[r2SCAN+rVV10+SOC] ZrPtS3Te in P3m1, -1% biaxial strain in the (0001) plane: energy difference ΔE with respect to the unstrained lattice = 2.406 meV atom⁻¹, avg. in-plane stress (+ = tension) = -1.630 GPa
[rVV10] Sc2CF2 in R-3m, #166, under biaxial strain of +2.25% in the (0001) plane: energy difference ΔE with respect to the unstrained lattice = 11.77 meV atom⁻¹, avg. in-plane stress (+ = tension) = 6.130 GPa
[GFN1-xTB (tight binding)] fluorite-type CoSi2 in Fm-3m, +2% biaxial strain in the (110) plane: energy difference ΔE with respect to the unstrained lattice = 6.103 meV atom⁻¹, avg. in-plane stress (+ = tension) = 3.230 GPa
[SCAN+rVV10] LaTaO4 in I41/a, #88, under biaxial strain of +1.2% in the (001) plane: energy difference ΔE with respect to the unstrained lattice = 2.880 meV atom⁻¹, avg. in-plane stress (+ = tension) = 2.931 GPa
[PET-OMAD-S (machine-learned potential)] Cs2HfCl4Br2 in C2/m, #12, under biaxial strain of +1% in the (100) plane: energy difference ΔE with respect to the unstrained lattice = 0.415 meV atom⁻¹, avg. in-plane stress (+ = tension) = 0.195 GPa
[DFT (LDA)] GeSi5 in P2/c, #13, under biaxial strain of +3% in the (001) plane: energy difference ΔE with respect to the unstrained lattice = 17.51 meV atom⁻¹, avg. in-plane stress (+ = tension) = 4.430 GPa
[PET-OMat-S (machine-learned potential)] SnSi7 in Cm, #8, under biaxial strain of -1.6% in the (001) plane: energy difference ΔE with respect to the unstrained lattice = 5.696 meV atom⁻¹, avg. in-plane stress (+ = tension) = -2.593 GPa
[LAK] perovskite KTaO3, ε_[001] = -1.2%, uniaxial: energy difference ΔE with respect to the unstrained lattice = 2.838 meV atom⁻¹, uniaxial stress σ (positive in tension) = -5.352 GPa